First-principles data

formula & symmetry & system & theory & directionally averaged tensile surface stress [N/m] \\
\hline
gillespite II (FeBaSi₄O₁₀) & - & (001) slab, Ba-terminated, with 2 O beneath & r2SCAN+U & -1.5 \\
indium monoselenide (010) surface & Pnnm & Se-terminated, with In beneath & r2SCAN+rVV10 & 0.8 \\
α-WNbLiO₆ (001) surface & - & Li-terminated, with 2 O beneath & r²SCAN & 0.7 \\
Al₅PtIr₄ (001) surface & P4/mmm & terminated by half a plane of Pt, with Al beneath & r²SCAN & 1.4 \\
rubidium auride (211) surface & Pm3̄m & RbAu-terminated, with RbAu beneath & r²SCAN & 0.1 \\
MnNaF₄ (001) surface & P2₁/c & F-terminated, with F and NaMn beneath & r2SCAN+U & 0.3 \\
Ru₃W (110) surface & Pm3̄m & terminated by half a plane of Ru, with WRu beneath & r²SCAN & 1.8 \\
Ag₃O (101̄1) surface & P3̄1m & Ag-terminated, with O beneath & r²SCAN & 1.3 \\
CoZr₂H₅ (100) surface & P4/ncc & H-terminated, with Zr beneath & r²SCAN & 0.7 \\
VBiPbO₅ (111̄) surface & C2/m & Pb-terminated, with O beneath & r²SCAN & 0.8 \\
TaSc₂Ba₃O₉ (101̄0) surface & P3̄m1 & terminated by half a plane of O, with BaScO, 2 O and BaTaO beneath & r²SCAN & 0.3 \\
Ga₅Ba₆O (0001) surface & R3̄c & terminated by half a plane of O, with Ga beneath & r²SCAN & -0.1 \\
Ag2VF6 & P42/mnm & (101) surface, ending in Ag over F & r2SCAN+U & 0.1 \\
Sn₃GaZr₅ (101̄1) surface & P6₃/mcm & terminated by half a plane of Zr₂Ga, with Sn beneath & r²SCAN & 1.8 \\
Sr₃Li₂ (101) surface & P4₂/mnm & Sr-terminated, with Li beneath & r²SCAN & 0.0 \\
Heusler MnPd₂Ge (100) surface & - & terminated by half a plane of Pd, with MnGe beneath & r²SCAN & 1.5 \\